LDA predicts that Ga4PAs3 (Pm, No. 6) has a volume of the unit cell of 171.1 Å³ and a number of formula units Z of 1.
r²SCAN gives Be2Pb2As3P (R3m) a volume of the unit cell (hexagonal axes, 24 atoms) of 552.7 Å³.